formula, space group, system, functional, work function [eV]
WTiN2(100) surface, P4/mmm, terminated by half a layer of WN over TiN, r2SCAN, 3.83
Al2Cu2NdCa3O10(10-1) surface, P21, -, r2SCAN, 4.59
Y5Ge3(11-22) surface, P63/mcm, -, r2SCAN, 3.24
Al8W3(10-1) surface, C2/m, -, r2SCAN, 3.91